Simulation summary

r²SCAN+rVV10 run on GaAsS4 [P21/c] finished: average atomic basin volume of gallium from Bader analysis = 12.2 Å³, average atomic basin volume of arsenic from Bader analysis = 14.3 Å³, average atomic basin volume of sulfur from Bader analysis = 29.6 Å³
r2SCAN run on orthorhombic CoGdGe [Pnma] finished: formation energy from the elements = -0.6 eV/atom
r2SCAN run on orthorhombic Ni10CaSr [Pmmm] finished: m(Sr) = -0.05 μB, m(Ca) = -0.05 μB
r2SCAN run on rhombohedral In2Mg2O5 [R3m] finished: static dielectric constant = 13
r2SCAN run on orthorhombic Ga3Cu2Hf [Cmmm] finished: mean Bader effective charge QB of Hf = 1.37 e, mean Bader effective charge QB of Cu = -0.27 e, mean Bader effective charge QB of Ga = -0.28 e
r2SCAN run on tetragonal Zn4AuNi2 [I4/mmm] finished: ε2 at 0.5 eV excluding the intraband (Drude) term = 70, ε2 at 0.75 eV excluding the intraband (Drude) term = 42, ε2 at 1 eV excluding the intraband (Drude) term = 36, ε2 at 1.25 eV excluding the intraband (Drude) term = 20, ε2 at 1.5 eV excluding the intraband (Drude) term = 18, ε2 at 2 eV excluding the intraband (Drude) term = 14
r²SCAN+rVV10 run on Cs2TlCd2Cl7 [I4/mmm] finished: electron effective mass for density of states calculations = 0.58 m₀, conduction-band effective DOS at room temperature = 1.1e+19 cm⁻³, gap to the next-higher conduction band = 1.12 eV, mh* = 2.0 m₀, hole density-of-states effective mass = 10 m₀, valence band effective density of states Nv at room temperature = 8.2e+20 cm⁻³
r²SCAN+rVV10 run on P6/mmm LaGa2(10-11)/R-3m AgScO2(0001) interface (remark: this method failed a lab check: work of separation) finished: work of separation = 2.70 J m-2